Simulation summary

According to HSE06 + spin-orbit coupling, p-type conduction in Ag$_2$Sc$_2$ZrS$_6$ (space group #162) has a thermopower S with 1e+18 carriers/cm³ at 300 K of 584 uV/K, a thermopower S with 1e+19 carriers/cm³ at 300 K of 394 uV/K, a thermopower S with 1e+20 carriers/cm³ at 300 K of 228 uV/K and a thermopower S with 1e+21 carriers/cm³ at 300 K of 66 uV/K.
According to r2SCAN + spin-orbit coupling, p-type conduction in ZnAl$_{10}$O$_{16}$ (space group #160) (remark: The holes are so heavy that they may hop rather than move in bands, which the calculation assumes) has a thermopower S with 1e+18 carriers/cm³ at 300 K of 766 uV/K, a thermopower S with 1e+19 carriers/cm³ at 300 K of 567 uV/K, a thermopower S with 1e+20 carriers/cm³ at 300 K of 369 uV/K and a thermopower S with 1e+21 carriers/cm³ at 300 K of 168 uV/K.
According to HSE06 + spin-orbit coupling, holes in Mg2ZnTe3 (space group Cc) has a thermopower S with 1e+18 carriers/cm³ at 300 K of 512 uV/K, a thermopower S with 1e+19 carriers/cm³ at 300 K of 316 uV/K, a thermopower S with 1e+20 carriers/cm³ at 300 K of 141 uV/K and a thermopower S with 1e+21 carriers/cm³ at 300 K of 38 uV/K.
At the r2SCAN + spin-orbit coupling level, holes in Sr3Al2WO9 (space group P-3m1) shows a thermopower S with 1e+18 carriers/cm³ at 300 K of 594 uV/K, a thermopower S with 1e+19 carriers/cm³ at 300 K of 398 uV/K, a thermopower S with 1e+20 carriers/cm³ at 300 K of 221 uV/K and a thermopower S with 1e+21 carriers/cm³ at 300 K of 123 uV/K.
At the r2SCAN + spin-orbit coupling level, p-type conduction in NaBC$_6$H$_3$F$_5$ (space group #4) shows a thermopower S with 1e+18 carriers/cm³ at 300 K of 733 uV/K, a thermopower S with 1e+19 carriers/cm³ at 300 K of 535 uV/K, a thermopower S with 1e+20 carriers/cm³ at 300 K of 339 uV/K and a thermopower S with 1e+21 carriers/cm³ at 300 K of 154 uV/K.
According to r2SCAN + spin-orbit coupling, electrons in the conduction band of Na$_5$MoO$_4$N (space group #63) has a thermopower S with 1e+18 carriers/cm³ at 300 K of -658 uV/K, a thermopower S with 1e+19 carriers/cm³ at 300 K of -460 uV/K, a thermopower S with 1e+20 carriers/cm³ at 300 K of -267 uV/K and a thermopower S with 1e+21 carriers/cm³ at 300 K of -98 uV/K.
At the r2SCAN + spin-orbit coupling level, holes in HoSF (space group P4/nmm) shows a thermopower S with 1e+18 carriers/cm³ at 300 K of 495 uV/K, a thermopower S with 1e+19 carriers/cm³ at 300 K of 301 uV/K, a thermopower S with 1e+20 carriers/cm³ at 300 K of 135 uV/K and a thermopower S with 1e+21 carriers/cm³ at 300 K of 49 uV/K.
At the r2SCAN + spin-orbit coupling level, electrons in the conduction band of Ba(OH)Cl (space group #62) shows a thermopower S with 1e+18 carriers/cm³ at 300 K of -424 uV/K, a thermopower S with 1e+19 carriers/cm³ at 300 K of -232 uV/K, a thermopower S with 1e+20 carriers/cm³ at 300 K of -79 uV/K and a thermopower S with 1e+21 carriers/cm³ at 300 K of -41 uV/K.
At the r2SCAN + spin-orbit coupling level, p-type conduction in CaB$_2$C$_2$ (space group #140) (remark: The undoped crystal's own electrons and holes change the coefficient by 10 μV/K or more up to 10¹⁸ per cm³ at 600 K and up to 10¹⁹ at 900 K, and the second set's often at heavier doping and lower temperature too. Those values hang on the gap, and on giving electrons and holes the same relaxation time. r2SCAN usually makes a gap too narrow. HSE06 gives these bands a gap of 0.98 eV) shows a thermopower S with 1e+18 carriers/cm³ at 300 K of 568 uV/K, a thermopower S with 1e+19 carriers/cm³ at 300 K of 371 uV/K, a thermopower S with 1e+20 carriers/cm³ at 300 K of 186 uV/K and a thermopower S with 1e+21 carriers/cm³ at 300 K of 67 uV/K.
According to HSE06 + spin-orbit coupling, p-type conduction in CdGaSbTe (space group #160) has a thermopower S with 1e+18 carriers/cm³ at 300 K of 310 uV/K, a thermopower S with 1e+19 carriers/cm³ at 300 K of 158 uV/K and a thermopower S with 1e+20 carriers/cm³ at 300 K of 78 uV/K.
According to HSE06 + spin-orbit coupling, electrons in the conduction band of Al$_2$Ge$_2$O$_7$ (space group #14) has a thermopower S with 1e+18 carriers/cm³ at 300 K of -373 uV/K, a thermopower S with 1e+19 carriers/cm³ at 300 K of -186 uV/K and a thermopower S with 1e+20 carriers/cm³ at 300 K of -54 uV/K.
According to r2SCAN + spin-orbit coupling, electrons in the conduction band of Pb$_2$(BO$_3$)Br (space group #150) has a thermopower S with 1e+18 carriers/cm³ at 300 K of -600 uV/K, a thermopower S with 1e+19 carriers/cm³ at 300 K of -402 uV/K, a thermopower S with 1e+20 carriers/cm³ at 300 K of -214 uV/K and a thermopower S with 1e+21 carriers/cm³ at 300 K of -73 uV/K.
At the r2SCAN + spin-orbit coupling level, p-type conduction in CaCuScTe$_2$Se (space group #63) (remark: The undoped crystal's own electrons and holes change the coefficient by 10 μV/K or more up to 10¹⁸ per cm³ at 600 K and up to 10¹⁹ at 900 K, and the second set's often at heavier doping and lower temperature too. Those values hang on the gap, and on giving electrons and holes the same relaxation time. r2SCAN usually makes a gap too narrow. HSE06 gives these bands a gap of 0.84 eV) shows a thermopower S with 1e+18 carriers/cm³ at 300 K of 379 uV/K, a thermopower S with 1e+19 carriers/cm³ at 300 K of 198 uV/K, a thermopower S with 1e+20 carriers/cm³ at 300 K of 88 uV/K and a thermopower S with 1e+21 carriers/cm³ at 300 K of 28 uV/K.
At the r2SCAN + spin-orbit coupling level, holes in GaGeTe (space group R-3m) (remark: The undoped crystal's own electrons and holes change the coefficient by 10 μV/K or more up to 10¹⁸ per cm³ at 600 K and up to 10¹⁹ at 900 K, and the second set's often at heavier doping and lower temperature too. Those values, of which some even have their sign reversed, hang on the gap, and on giving electrons and holes the same relaxation time. r2SCAN usually makes a gap too narrow. HSE06 gives these bands a gap of 0.80 eV) shows a thermopower S with 1e+18 carriers/cm³ at 300 K of 327 uV/K, a thermopower S with 1e+19 carriers/cm³ at 300 K of 153 uV/K and a thermopower S with 1e+20 carriers/cm³ at 300 K of 49 uV/K.
At the HSE06 + spin-orbit coupling level, electrons in Na3RhCl6 (space group P-31c) shows a thermopower S with 1e+18 carriers/cm³ at 300 K of -699 uV/K, a thermopower S with 1e+19 carriers/cm³ at 300 K of -501 uV/K and a thermopower S with 1e+20 carriers/cm³ at 300 K of -302 uV/K.
According to r2SCAN + spin-orbit coupling, electrons in the conduction band of 3R-MoTe$_2$ (remark: The undoped crystal's own electrons and holes change the coefficient by 10 μV/K or more up to 10¹⁹ per cm³ at 900 K, and the second set's often at heavier doping and lower temperature too. Those values hang on the gap, and on giving electrons and holes the same relaxation time. r2SCAN usually makes a gap too narrow. HSE06 gives these bands a gap of 1.18 eV) has a thermopower S with 1e+18 carriers/cm³ at 300 K of -628 uV/K, a thermopower S with 1e+19 carriers/cm³ at 300 K of -430 uV/K, a thermopower S with 1e+20 carriers/cm³ at 300 K of -242 uV/K and a thermopower S with 1e+21 carriers/cm³ at 300 K of -88 uV/K.
At the r2SCAN + spin-orbit coupling level, electrons in Ta2O5 (space group Pmma) shows a thermopower S with 1e+18 carriers/cm³ at 300 K of -475 uV/K, a thermopower S with 1e+19 carriers/cm³ at 300 K of -280 uV/K, a thermopower S with 1e+20 carriers/cm³ at 300 K of -112 uV/K and a thermopower S with 1e+21 carriers/cm³ at 300 K of -47 uV/K.
According to r2SCAN + spin-orbit coupling, electrons in Ca2NBr (space group R-3m) has a thermopower S with 1e+18 carriers/cm³ at 300 K of -540 uV/K, a thermopower S with 1e+19 carriers/cm³ at 300 K of -344 uV/K, a thermopower S with 1e+20 carriers/cm³ at 300 K of -160 uV/K and a thermopower S with 1e+21 carriers/cm³ at 300 K of -44 uV/K.
At the HSE06 + spin-orbit coupling level, electrons in LiB13C2 (space group Imma) shows a thermopower S with 1e+18 carriers/cm³ at 300 K of -558 uV/K, a thermopower S with 1e+19 carriers/cm³ at 300 K of -361 uV/K, a thermopower S with 1e+20 carriers/cm³ at 300 K of -176 uV/K and a thermopower S with 1e+21 carriers/cm³ at 300 K of -55 uV/K.
At the r2SCAN + spin-orbit coupling level, p-type conduction in Na$_2$AgSb (space group #63) (remark: The undoped crystal's own electrons and holes change the coefficient by 10 μV/K or more up to 10¹⁸ per cm³ at 900 K, and the second set's often at heavier doping and lower temperature too. Those values hang on the gap, and on giving electrons and holes the same relaxation time. r2SCAN usually makes a gap too narrow. HSE06 gives these bands a gap of 0.99 eV) shows a thermopower S with 1e+18 carriers/cm³ at 300 K of 443 uV/K, a thermopower S with 1e+19 carriers/cm³ at 300 K of 256 uV/K, a thermopower S with 1e+20 carriers/cm³ at 300 K of 130 uV/K and a thermopower S with 1e+21 carriers/cm³ at 300 K of 63 uV/K.
At the HSE06 + spin-orbit coupling level, electrons in the conduction band of Ba$_3$Hf$_2$O$_7$ (space group #139) shows a thermopower S with 1e+18 carriers/cm³ at 300 K of -497 uV/K, a thermopower S with 1e+19 carriers/cm³ at 300 K of -302 uV/K, a thermopower S with 1e+20 carriers/cm³ at 300 K of -143 uV/K and a thermopower S with 1e+21 carriers/cm³ at 300 K of -55 uV/K.
At the HSE06 + spin-orbit coupling level, electrons in the conduction band of Cs$_3$ZnH$_5$ (space group #140) shows a thermopower S with 1e+18 carriers/cm³ at 300 K of -575 uV/K, a thermopower S with 1e+19 carriers/cm³ at 300 K of -377 uV/K, a thermopower S with 1e+20 carriers/cm³ at 300 K of -182 uV/K and a thermopower S with 1e+21 carriers/cm³ at 300 K of -52 uV/K.
According to HSE06 + spin-orbit coupling, p-type conduction in Sr$_3$Al$_2$Ge$_4$ (space group #12) has a thermopower S with 1e+18 carriers/cm³ at 300 K of 6 uV/K, a thermopower S with 1e+19 carriers/cm³ at 300 K of 38 uV/K, a thermopower S with 1e+20 carriers/cm³ at 300 K of 56 uV/K and a thermopower S with 1e+21 carriers/cm³ at 300 K of 28 uV/K.
At the HSE06 + spin-orbit coupling level, electrons in the conduction band of Ag$_2$TiTeO$_6$ (space group #146) shows a thermopower S with 1e+18 carriers/cm³ at 300 K of -408 uV/K, a thermopower S with 1e+19 carriers/cm³ at 300 K of -218 uV/K, a thermopower S with 1e+20 carriers/cm³ at 300 K of -77 uV/K and a thermopower S with 1e+21 carriers/cm³ at 300 K of -23 uV/K.